At the DFT-r2SCAN level, CuFeCrS4 (space group P4_122) shows a mean Bader basin volume (Cu) of 13.2 Å³, a mean Bader basin volume (Fe) of 9.2 Å³, a mean Bader basin volume (Cr) of 9.4 Å³ and a mean Bader basin volume (S) of 20.7 Å³.
According to DFT-r2SCAN, a neutral Ta monovacancy in strontium bismuth tantalate (SrBi2Ta2O9) (space group Aea2) (Ta-rich) (remark: Another defect let the crystal relax to a form that is 5 meV per atom lower, so the crystal is unstable at 0 K) has a unrelaxed formation energy of 20.05 eV and a change of net moment of 1 μB.
According to DFT-HSE06, LiCdSeCl (space group R3m) has an electron effective mass of 0.22 m_e.
At the r²SCAN+rVV10 with HSE06 band edges level, P-6m2 TaN(10-10) on C2/c SrGa4O7(100) (remark: this method failed a lab check: a barrier's change between two metals on one substrate) shows an electron barrier of 2.02 eV and a hole barrier of 2.36 eV.
At the r²SCAN+rVV10 level, TbCd2Sn (space group P4/mmm) shows a density of 8.96 g/cm³, an energy above competing phases of -35 meV/atom and a states at Fermi level of 0.29 per eV per atom.
According to DFT-r2SCAN, the (110) facet of LaMgSi2 (space group I4_1/amd) has a work function of 3.66 eV.
According to DFT-r2SCAN, Zr2Mn3Ni4 (space group C2/m) has a states at the Fermi level of 0.70 per eV per atom.
At the DFT-r2SCAN level, Nb2Ni3Pt4 (space group C2/m) shows a resistivity times mean free path along worst axis of 24.6 ×10⁻¹⁶ Ω m².
According to DFT-r2SCAN, Fe7ZnAl4 (space group P-3m1) has a mean Bader basin volume (Fe) of 14.7 Å³, a mean Bader basin volume (Zn) of 12.8 Å³ and a mean Bader basin volume (Al) of 8.6 Å³.
According to DFT-PBEsol, SnGe (space group R-3m) (at 1 GPa) has a density of states within about 0.2 eV of the Fermi level of 0.178 states/eV per atom and a mean Fermi velocity of 5.164 10⁵ m/s.
At the DFT-r2SCAN level, BaTa5O8 (space group P4/m) shows a field gradient Vzz (Ba) of 6.22 ×10²¹ V/m², a field gradient's asymmetry (Ba) of 0.00, a quadrupole coupling size (Ba) of 35.5 MHz and a highest NQR line (Ba) of 17.8 MHz.
At the Meep, on r²SCAN+rVV10 level, Ag2HgSnSe4 (space group Pmn2_1) shows a wire-grid extinction ratio at 365 nm of 15.1 dB and a wire-grid transmittance at 365 nm of 72 %.
According to r²SCAN+rVV10, amorphous Ge18Ga5Te77 (remark: a learned potential made the glass; this method failed its lab check; its conductivities tend to be low) has a Allen-Feldman thermal conductivity (600 K) of 0.129 W/(m K).
According to DFT-r2SCAN, Cr3Rh4Ir (space group I4/mmm) has a bulk modulus of 216 GPa.
According to DFT-HSE06, a random solid solution of Mo0.031B0.969P (space group F-43m) has a computed band gap of 0.88 eV.
According to DFT-r2SCAN, the (110) surface of Gd2Au2Sn (space group P4/mbm) (ending in half a plane of Gd over Au) has a work function of 3.71 eV.
At the DFT-r2SCAN level, Hf3PtCu2Zn3 (space group P-62m) shows a states at Fermi level with spin-orbit coupling of 0.63 per eV per atom and a cohesive energy with spin-orbit coupling of 4.35 eV/atom.
At the DFT-r2SCAN level, BaSc2F8 (space group C2) shows a strongest Raman line of 568 cm-1, a strongest Raman line percent of area of 15, a strongest Raman line efficiency of 12 ×10⁻⁹ per cm per sr, a total Raman efficiency of 80 ×10⁻⁹ per cm per sr and a mean electronic permittivity of 2.33.
According to r²SCAN+rVV10, the (111) facet of rock salt gadolinium monotelluride (top layer half a layer of Te, then Gd) has a surface energy of 1.01 J/m2.
At the DFT-r2SCAN level, Rb3VO(CO3)(O2)2 (space group Cm) (at 300 K) shows a lattice thermal conductivity of 0.79 W/(m K), an isotopically pure lattice thermal conductivity of 0.79 W/(m K), a lattice thermal conductivity in 100 nm grains of 0.69 W/(m K), a lattice thermal diffusivity of 0.43 mm²/s and an isochoric heat capacity of 1.84 MJ/(m³ K).
According to DFT-r2SCAN, Y4RuRh (space group I4_1/amd) has a states at the Fermi level of 0.59 per eV per atom.
At the HSE06 + spin-orbit coupling level, BaMgBiF (space group P4/nmm) shows a undoped conductivity over relaxation time (a, 600 K) of 0.0010 ×10¹⁸ per Ω m s, a undoped conductivity over relaxation time (a, 900 K) of 0.032 ×10¹⁸ per Ω m s, a undoped conductivity over relaxation time (c, 600 K) of 0.00015 ×10¹⁸ per Ω m s and a undoped conductivity over relaxation time (c, 900 K) of 0.0052 ×10¹⁸ per Ω m s.
At the DFT-r2SCAN level, Pd6GaBi (space group P4/mmm) shows an elastic constant (C11) of 203 GPa, an elastic constant (C12) of 139 GPa, an elastic constant (C13) of 135 GPa, an elastic constant (C33) of 206 GPa, an elastic constant (C44) of 63.2 GPa and an elastic constant (C66) of 58.7 GPa.
At the r²SCAN+rVV10 level, Y3BSe6 (space group Cmc2_1) shows an electron density of states mass of 1.6 m_e, an effective density of conduction states at 300 K of 4.9e+19 per cm³, a distance to the next conduction band of 0.05 eV, a hole mass of 0.88 m_e, a hole density of states mass of 2.1 m_e and an effective density of valence states at 300 K of 7.7e+19 per cm³.